Task: estimate the r2SCAN+rVV10 result for PdO2 (R-3m, No. 166).
Answer: B/G ratio 1.78, speed of sound (longitudinal) 4.72 km/s, transverse sound velocity 2.67 km/s, mean sound velocity v_m 2.97 km/s, T_D 393 K and lower limit of lattice thermal conductivity 1.1 W m-1 K-1

Q: What does r2SCAN+rVV10 give for ZnCl2 (I-42d)?
A: The B/G ratio is 1.77, the speed of sound (longitudinal) is 3.05 km/s, the transverse sound velocity is 1.73 km/s, the mean sound velocity v_m is 1.93 km/s, the T_D is 199 K and the lower limit of lattice thermal conductivity is 0.44 W m-1 K-1.

Task: estimate the DFT (r2SCAN) result for La4Ga3Al (Pmm2) (remark: metallic, and in good metals electrons carry most of the heat).
Answer: B/G ratio 2.21, speed of sound (longitudinal) 3.61 km/s, transverse sound velocity 1.92 km/s, mean sound velocity v_m 2.14 km/s, T_D 209 K and lower limit of lattice thermal conductivity 0.44 W m-1 K-1

Task: estimate the r2SCAN+rVV10 result for SrLa5Se6 (C2/m) (remark: metallic, and in good metals electrons carry most of the heat).
Answer: B/G ratio 1.97, speed of sound (longitudinal) 4.40 km/s, transverse sound velocity 2.42 km/s, mean sound velocity v_m 2.70 km/s, T_D 263 K and lower limit of lattice thermal conductivity 0.55 W m-1 K-1

Q: What does DFT (r2SCAN) give for Mg5(BO3)3F (Pnma, No. 62)?
A: The B/G ratio is 1.58, the speed of sound (longitudinal) is 8.86 km/s, the transverse sound velocity is 5.20 km/s, the mean sound velocity v_m is 5.76 km/s, the T_D is 814 K and the lower limit of lattice thermal conductivity is 2.4 W m-1 K-1.

Task: estimate the r2SCAN+rVV10 result for Ba3Al2As4 (C2/c, No. 15).
Answer: B/G ratio 2.39, speed of sound (longitudinal) 3.83 km/s, transverse sound velocity 1.98 km/s, mean sound velocity v_m 2.22 km/s, T_D 213 K and lower limit of lattice thermal conductivity 0.45 W m-1 K-1

Task: estimate the DFT (r2SCAN) result for SrRu2C2 (Fddd, No. 70) (remark: metallic, and in good metals electrons carry most of the heat).
Answer: B/G ratio 2.68, speed of sound (longitudinal) 6.26 km/s, transverse sound velocity 3.13 km/s, mean sound velocity v_m 3.51 km/s, T_D 433 K and lower limit of lattice thermal conductivity 1.2 W m-1 K-1

Q: What does r2SCAN+U+rVV10 give for α-FeSO3·3H2O?
A: The B/G ratio is 2.09, the speed of sound (longitudinal) is 5.05 km/s, the transverse sound velocity is 2.73 km/s, the mean sound velocity v_m is 3.05 km/s, the T_D is 437 K and the lower limit of lattice thermal conductivity is 1.4 W m-1 K-1.